formula	space group	system	theory	magnetic-ion PDOS normalized to the total DOS at the poorer DMFT gap edge (0 when the gap is absent or determined by a wide band) [%]
LaFe$_2$SiC	#63	double counting: fixed, bands: pbesol, kelvin: 600	PBEsol+DMFT at 600 K with a fixed double counting	0.00
Co5Ni3	Pn-3m	u: 6.6, double counting: fixed, bands: pbesol, kelvin: 600	PBEsol+DMFT at 600 K with U = 6.6 eV and a fixed double counting	0.00
La$_4$MgMo$_2$O$_{12}$	#148	double counting: following, bands: pbesol, kelvin: 600	PBEsol+DMFT at 600 K	0.00
ScCoPdSn	#129	double counting: fixed, bands: pbesol, kelvin: 600	PBEsol+DMFT at 600 K with a fixed double counting	0.00
HfTiFe$_4$	#216	u: 6.7, j: 0.87, double counting: fixed, bands: r2scan, kelvin: 600	r²SCAN+DMFT at 600 K with U = 6.7 eV, J = 0.87 eV and a fixed double counting	0.00
cubic perovskite SrCrO3	Pm-3m	double counting: following, bands: pbesol, kelvin: 600	PBEsol+DMFT at 600 K	0.00
Mn$_3$Fe$_2$Si$_3$	#193	j: 0.95, double counting: fixed, kelvin: 600	r²SCAN+DMFT at 600 K with J = 0.95 eV and a fixed double counting	0.00
Ti$_3$SnO	#221	double counting: fixed, bands: r2scan, kelvin: 600	r²SCAN+DMFT at 600 K with a fixed double counting	0.00
GdVO3	Pnma	-	PBEsol+DMFT at 600 K	85
Co2HfO6	P-31m	double counting: fixed, bands: pbesol, kelvin: 600	PBEsol+DMFT at 600 K with a fixed double counting	0.00
Co$_2$PdZn$_2$	#92	-	r²SCAN+DMFT at 600 K with a fixed double counting	0.00
Co3Pd9Te8	R32	double counting: fixed, bands: r2scan, kelvin: 600	r²SCAN+DMFT at 600 K with a fixed double counting	0.00